r2SCAN with spin–orbit coupling run on Ag2CdSnS4 [I-42m], holes (remark: The undoped crystal's own electrons and holes change the coefficient by 10 μV/K or more up to 10¹⁸ per cm³ at 600 K and up to 10¹⁹ at 900 K, and the second set's often at heavier doping and lower temperature too. Those values, of which some even have their sign reversed, hang on the gap, and on giving electrons and holes the same relaxation time. r2SCAN usually makes a gap too narrow. HSE06 gives these bands a gap of 1.31 eV) finished: S (900 K, doping 1e+18 cm⁻³) = -107 μV/K, S (900 K, doping 1e+19 cm⁻³) = 485 μV/K, S (900 K, doping 1e+20 cm⁻³) = 353 μV/K, S (900 K, doping 1e+21 cm⁻³) = 177 μV/K
HSE06 with spin–orbit coupling run on Al2Ge2O7 [C2/c, No. 15], hole carriers (remark: The holes are so heavy that they may hop rather than move in bands, which the calculation assumes) finished: S (900 K, doping 1e+18 cm⁻³) = 848 μV/K, S (900 K, doping 1e+19 cm⁻³) = 650 μV/K, S (900 K, doping 1e+20 cm⁻³) = 452 μV/K, S (900 K, doping 1e+21 cm⁻³) = 256 μV/K
r2SCAN with spin–orbit coupling run on KBiO2 [C2/c, No. 15], hole carriers finished: S (900 K, doping 1e+18 cm⁻³) = 749 μV/K, S (900 K, doping 1e+19 cm⁻³) = 550 μV/K, S (900 K, doping 1e+20 cm⁻³) = 354 μV/K, S (900 K, doping 1e+21 cm⁻³) = 167 μV/K
HSE06 with spin–orbit coupling run on Cd4SiS6 [Cc], holes finished: S (900 K, doping 1e+18 cm⁻³) = 772 μV/K, S (900 K, doping 1e+19 cm⁻³) = 573 μV/K, S (900 K, doping 1e+20 cm⁻³) = 376 μV/K, S (900 K, doping 1e+21 cm⁻³) = 189 μV/K